{"formula": "Rh3Ga2S2", "sg": "R-3m", "xc": "r2SCAN", "elastic constant (C11) [GPa]": 227, "elastic constant (C12) [GPa]": 81.9, "elastic constant (C13) [GPa]": 78.5, "elastic constant (C33) [GPa]": 188, "elastic constant (C44) [GPa]": 58.3, "elastic constant (C14) [GPa]": -18.5}
{"formula": "Mg2PtAg", "sg": "Fm-3m", "xc": "r2SCAN", "elastic constant (C11) [GPa]": 121, "elastic constant (C12) [GPa]": 90.4, "elastic constant (C44) [GPa]": 64.7}
{"formula": "Sr2Pt2Sn3", "sg": "C2/m", "xc": "r2SCAN", "elastic constant (C44) [GPa]": 41.0, "elastic constant (C55) [GPa]": 22.1, "elastic constant (C66) [GPa]": 28.8, "elastic constant (C15) [GPa]": 6.3, "elastic constant (C25) [GPa]": -2.6, "elastic constant (C35) [GPa]": 4.6}
{"formula": "Y6Bi5Te", "sg": "C2/m", "xc": "r2SCAN+rVV10", "elastic constant (C44) [GPa]": 53.0, "elastic constant (C55) [GPa]": 53.0, "elastic constant (C66) [GPa]": 39.4, "elastic constant (C15) [GPa]": -19.3, "elastic constant (C25) [GPa]": 19.0, "elastic constant (C35) [GPa]": -0.1}
{"formula": "Sr2GdCu2GaO7", "sg": "Ima2", "xc": "r2SCAN", "elastic constant (C44) [GPa]": 68.3, "elastic constant (C55) [GPa]": 51.0, "elastic constant (C66) [GPa]": 54.7}
{"formula": "BaSc2Si3O10", "sg": "P21/m", "xc": "r2SCAN", "elastic constant (C11) [GPa]": 209, "elastic constant (C12) [GPa]": 77.2, "elastic constant (C13) [GPa]": 87.0, "elastic constant (C22) [GPa]": 173, "elastic constant (C23) [GPa]": 68.4, "elastic constant (C33) [GPa]": 233}
{"formula": "KIrCl6", "sg": "F-43m", "xc": "r2SCAN+rVV10", "elastic constant (C11) [GPa]": 20.6, "elastic constant (C12) [GPa]": 15.3, "elastic constant (C44) [GPa]": 9.1}
{"formula": "Co4SnSe8", "sg": "F-43m", "xc": "r2SCAN", "elastic constant (C11) [GPa]": 94.1, "elastic constant (C12) [GPa]": 54.6, "elastic constant (C44) [GPa]": 43.0}
{"formula": "ScO", "sg": "Pmmn", "xc": "r2SCAN", "elastic constant (C11) [GPa]": 225, "elastic constant (C12) [GPa]": 76.0, "elastic constant (C13) [GPa]": 105, "elastic constant (C22) [GPa]": 244, "elastic constant (C23) [GPa]": 89.0, "elastic constant (C33) [GPa]": 207}
{"formula": "Y2CuInS4", "sg": "Cmcm", "xc": "r2SCAN", "elastic constant (C44) [GPa]": 24.3, "elastic constant (C55) [GPa]": 30.2, "elastic constant (C66) [GPa]": 41.5}
{"formula": "BaGdCuSe3", "sg": "Cmcm", "xc": "r2SCAN+rVV10", "elastic constant (C11) [GPa]": 109, "elastic constant (C12) [GPa]": 37.0, "elastic constant (C13) [GPa]": 21.3, "elastic constant (C22) [GPa]": 73.9, "elastic constant (C23) [GPa]": 32.1, "elastic constant (C33) [GPa]": 107}
{"formula": "Mg3HfIr4", "sg": "P4/mmm", "xc": "r2SCAN", "elastic constant (C11) [GPa]": 310, "elastic constant (C12) [GPa]": 95.3, "elastic constant (C13) [GPa]": 129, "elastic constant (C33) [GPa]": 270, "elastic constant (C44) [GPa]": 106, "elastic constant (C66) [GPa]": 73.9}
{"formula": "CaSnB12", "sg": "Fm-3m", "xc": "r2SCAN", "elastic constant (C11) [GPa]": 426, "elastic constant (C12) [GPa]": 20.3, "elastic constant (C44) [GPa]": 43.5}
{"formula": "TlIrO3", "sg": "R-3", "xc": "r2SCAN+rVV10", "elastic constant (C11) [GPa]": 175, "elastic constant (C12) [GPa]": 108, "elastic constant (C13) [GPa]": 32.2, "elastic constant (C33) [GPa]": 38.1, "elastic constant (C44) [GPa]": 18.7, "elastic constant (C14) [GPa]": 5.6}
{"formula": "Cu2CdSnSeS3", "sg": "Cm", "xc": "r2SCAN", "elastic constant (C46) [GPa]": 0.0}
{"formula": "NaNd2RuO6", "sg": "P21/c", "xc": "r2SCAN", "elastic constant (C44) [GPa]": 75.5, "elastic constant (C55) [GPa]": 57.3, "elastic constant (C66) [GPa]": 68.0, "elastic constant (C15) [GPa]": -3.6, "elastic constant (C25) [GPa]": -10.4, "elastic constant (C35) [GPa]": 12.3}